Computed values

[r²SCAN+rVV10] K3Bi2NpTe6 (space group C2/m): electron effective mass along [010] = 0.45 m_0, effective electron mass in the a direction = 0.46 m_0, me* (⊥ ab) = 32 m_0
[r²SCAN+rVV10] AgSbS (space group Pnma): electron effective mass along [010] = 0.21 m_0, electron effective mass along c = 0.58 m_0, effective electron mass in the a direction = 2.5 m_0
[DFT-r2SCAN] HoMoO4Br (space group P-1): electron effective mass along an axis tilted 9 degrees from [1−11] = 1.6 m_0, electron effective mass along an axis tilted 16 degrees from [110] = 2.0 m_0, electron effective mass along an axis tilted 11 degrees from [1−1−1] = 2.3 m_0
[DFT-r2SCAN] Ba3(Te2O5)(TeO3)Br2 (space group Pnma): electron effective mass along [010] = 3.0 m_0, effective electron mass in the a direction = 3.5 m_0
[r²SCAN+rVV10] BaUTe6 (space group P21/c): electron effective mass along c = 0.95 m_0, electron effective mass along [010] = 5.5 m_0
[r²SCAN+rVV10] Na3Sm2TmSe6 (space group C2/m): effective electron mass in the a direction = 0.44 m_0, electron effective mass along [010] = 0.45 m_0, me* (⊥ ab) = 0.65 m_0
[DFT-r2SCAN] Fr2NaMnH6 (space group P-3m1): conduction-band effective mass parallel to the ab plane = 1.4 m_0, electron effective mass along c = 2.2 m_0
[r²SCAN+rVV10] Ba6BiSb2P (space group P21/c): electron effective mass along an axis tilted 13 degrees from [10−1] = 0.26 m_0, effective electron mass m*e (⊥ to that direction) = 0.31 m_0